First-principles data

DD-RSH-CAM predicts that a vacancy on the phosphorus sublattice in orthorhombic cadmium diphosphide (site at 0.01 0.73 0.15, multiplicity 4, Wyckoff letter a) has a transition level above valence band (+1/0) of 1.12 eV, a transition level below conduction band (+1/0) of 1.04 eV, a transition level above valence band (0/-1) of 1.17 eV, a transition level below conduction band (0/-1) of 1.00 eV, a transition level above valence band (-1/-2) of 2.06 eV and a transition level below conduction band (-1/-2) of 0.11 eV.
r²SCAN+U predicts that the trigonal MgZnCoF6 (10-12) surface [P-31c, No. 163] (top layer 2 F, then 2 F and ZnCo) has a filled surface states above valence top of 0.43 eV and a tensile surface stress averaged over directions of 0.9 N/m.
MACE-MPA-0 (machine-learned potential) predicts that tetragonal VPt [P4/mmm, No. 123] has an energy of formation of -0.56 eV/atom.
r2SCAN predicts that tetragonal SrPdF4 [I4/mcm, No. 140] (evaluated at temperature T = 300 K) has a lattice thermal conductivity within one 100 nm grain (a) of 3.4 W/(m K), a lattice thermal conductivity within one 100 nm grain (b) of 3.4 W/(m K) and a lattice thermal conductivity within one 100 nm grain (c) of 4.2 W/(m K).
r2SCAN predicts that Zr4Rh7Si6 [Im-3m] has an energy of formation of -1.07 eV/atom.
r²SCAN+rVV10 shifted to the HSE06 gap predicts that CsK2Na3Cl6 [C2/m] has a refractive index at long wavelengths of 1.59, an electronic permittivity of 2.52, a refractive index at 589 nm of 1.60, a birefringence at long wavelengths of 0.006, a birefringence at 589 nm of 0.007 and a Abbe number of 49.
r²SCAN+rVV10 predicts that Fm-3m TaN(100) on Fm-3m BaS(100) has a shortest distance across of 2.81 Å and an interface dipole of 0.90 eV.
r²SCAN+U gives rhombohedral BiMg2FeO6 [R3, No. 146] a rms displacement along one axis at 0 K (Bi) of 0.026 Å, a rms displacement along one axis at 0 K (Mg) of 0.049 Å, a rms displacement along one axis at 0 K (Fe) of 0.039 Å and a rms displacement along one axis at 0 K (O) of 0.053 Å.
r²SCAN+rVV10 gives C18H12N2O4 [C2/c] a nearest neighbours (C–H) of 1.08 Å, a nearest neighbours (O–N) of 1.23 Å and a nearest neighbours (C–C) of 1.39 Å.
r2SCAN predicts that the hexagonal barium titanium oxide (10-10) surface [P63/mmc, No. 194] (top layer a half layer of Ba2Ti2, then O, from the bulk band edges) has a surface ionization energy of 3.53 eV.
r2SCAN predicts that rhombohedral indium sesquioxide (In2O3) [R-3, No. 148] has an energy above hull of 93 meV/atom, a cohesive energy of 4.42 eV/atom and a density of 6.85 g/cm³. When In2O3 (bcc, Ia-3) is measured, the density is 7.18 g/cm³. When In2O3 (cubic, Ia-3) is measured, the cohesive energy is 2152 kJ/mol (atomization energy at 0 K).
r2SCAN gives orthorhombic Tb2Ru3Ge5 [Ibam, No. 72] a permittivity at 633 nm (ε1) of 10 and a permittivity at 633 nm (ε2) of 16.
r²SCAN+U predicts that NiAu2ZrO4 [C2/c] has an energy of formation of -1.72 eV/atom.
r2SCAN gives Ba2InO3Br [P4/nmm] a percent change of axes for 1 percent of volume (a) of 0.15 and a percent change of axes for 1 percent of volume (c) of 0.70.
r2SCAN predicts that orthorhombic Mg6ZrBi [Amm2, No. 38] has a states at Fermi level with spin-orbit coupling of 0.35 per eV per atom.
r²SCAN+D3(BJ) predicts that hexagonal RbHgCO3F [P-6m2, No. 187] (at the lattice parameters of RbCdCO3F) has a theoretical band gap of 0.62 eV.
r2SCAN gives PbBi2HfO6 [R3] a density of 9.494 g/cm³, a mean distance to the nearest neighbour of 2.178 Å, a lattice constant a of 6.045 Å, a lattice constant c of 14.92 Å and a mean distance from the Hf site to its 3 nearest neighbours of 2.046 Å.
r²SCAN+rVV10 gives monoclinic Ba2AuAs2 [C2/m, No. 12] a mean Bader basin volume (Ba) of 27.6 Å³, a mean Bader basin volume (Au) of 27.6 Å³ and a mean Bader basin volume (As) of 32.1 Å³.
PBEsol+D3(BJ)+U predicts that monoclinic Mg2Cd3ZnO6 [C2, No. 5] (remark: doubtful) has a hole mass (harmonic mean over directions) of 1.047 m_e.
a photodiode's simulation (drift-diffusion, with G0W0's gap, HSE06's carriers and r²SCAN+rVV10's spectrum) predicts that orthorhombic iridium sesquisulfide (Ir2S3) [Pbcn, No. 60] (wavelength: 940, thickness: 600, diameter: 5, bias: 1.2, gap: G0W0, bands: hse06) has a quantum efficiency at 940 nm of 0.00 % and a bandwidth-efficiency product of 0.00 GHz.
PBEsol predicts that the tetragonal Sr6MgAg (100) surface [I4/mmm, No. 139] (14.3 Å thick film) has a work function of 2.69 eV.
r²SCAN with hybrid band edges predicts that amorphous Pr0.6Mg0.4O1.3 on GaN (remark: a learned potential made the glass; 4f levels left out) has a hole barrier of 0.669 eV.
r²SCAN+rVV10 gives LiCa2PaS5 [Cmc21] an energy of formation of -1.98 eV/atom.
r2SCAN gives orthorhombic magnesium orthovanadate (Mg3V2O8) [Cmce, No. 64] a mean linear thermal expansion at 300 K of 8.2 ppm/K, a mean linear thermal expansion from 300 to 1000 K of 10.0 ppm/K, a fully quasi harmonic thermal expansion at 300 K of 8.5 ppm/K, a mean Gruneisen parameter at 300 K of 1.08, a thermal pressure at 300 K of 2.9 MPa/K and a zero point swelling of 0.93 % of volume.
r2SCAN predicts that monoclinic ordered Na0.5Li0.5VSe0.25S1.75 [Cm, No. 8] has a mean electron mass of 0.86 m_e.
r2SCAN predicts that monoclinic Np2Tc3Si4 [P21/c, No. 14] has a mean Bader charge (Np) of 1.33 e, a mean Bader charge (Tc) of -0.50 e and a mean Bader charge (Si) of -0.28 e.
r2SCAN predicts that tetragonal NbPd4Pt4 [I4/mmm, No. 139] has a states at Fermi level with spin-orbit coupling of 0.95 per eV per atom.
r2SCAN predicts that orthorhombic Ce3PdPt2TlPb2 [Amm2, No. 38] has an electrons per atom (filled shells, Pt 5d) of 8.9, a band centre from the Fermi level (filled shells, Pt 5d) of -3.41 eV, an electrons per atom (filled shells, Tl 6s) of 1.3, a band centre from the Fermi level (filled shells, Tl 6s) of -6.93 eV, an electrons per atom (filled shells, Tl 6p) of 2.0 and a band centre from the Fermi level (filled shells, Tl 6p) of -2.29 eV.
r2SCAN gives a neutral vacancy on the oxygen sublattice in tetragonal SrLa2Cu2O7 [I4mm, No. 107] (oxygen chemical potential at its upper limit) a defect formation energy of 0.86 eV.
r2SCAN gives monoclinic MnCrNbTe4 [Cm, No. 8] an elastic constant (C11) of 81.0 GPa, an elastic constant (C12) of 25.4 GPa, an elastic constant (C13) of 23.5 GPa, an elastic constant (C22) of 80.4 GPa, an elastic constant (C23) of 27.0 GPa and an elastic constant (C33) of 89.1 GPa.
DD-RSH-CAM gives germanium-site aluminum in orthorhombic BaGeOF4 [Pbcm, No. 57] (remark: further charges may be stable) a transition level above valence band (0/-1) of 3.33 eV and a transition level below conduction band (0/-1) of 5.97 eV.
r2SCAN gives hexagonal La3Ir2CuIn3 [P-62m, No. 189] a plasma frequency of 3.67 eV, a rms Fermi velocity of 4.33 ×10⁵ m/s, a resistivity times mean free path of 17.1 ×10⁻¹⁶ Ω m², a lowest plasma frequency of 2.77 eV, a highest plasma frequency of 5.00 eV and a resistivity times mean free path along best axis of 9.39 ×10⁻¹⁶ Ω m².